Calculations on the (100) surface of ZrVP [Pnma] (ending in Zr over V) with DFT-r2SCAN yield a work function Φ of 3.18 eV.

With DFT-r2SCAN, we obtain for GaRu₅Ti₆ [Immm, No. 71] an imaginary dielectric function ε2 (interband only) at 3 eV of 29 and an imaginary dielectric function ε2 (interband only) at 5 eV of 13.

Calculations on Sr3BiSe4 [I4/mmm] with r²SCAN+rVV10 yield a heat of formation of -1.80 eV per atom.

Calculations on BaCaMo4O8 [Amm2] (+3.6% uniaxial strain along [001]) with DFT-HSE06 yield a volume of 11.9 Å³/atom.

With r²SCAN+U, we obtain for K3Mn2O8 [C2/m] a logarithmic derivative of the magnetic moment with respect to volume of 0.12.

With DFT-r2SCAN, we obtain for WTa₃B₄ [Amm2, No. 38] a N(EF) of 0.27 per eV per atom.

Calculations on Zn–Al–In–O glass (20.3 at.% Zn, 15.9 at.% Al, 7.9 at.% In and 55.9 at.% O) with r²SCAN with HSE06's shift (remark: a learned potential made the glass) yield a refractive index (633 nm) of 1.896.

With HSE06+SOC, we obtain for MgSrBaSb₂ [Cmc2₁, No. 36] an undoped Seebeck coefficient at 600 K of -181 μV K⁻¹ and an undoped Seebeck coefficient at 900 K of -157 μV K⁻¹.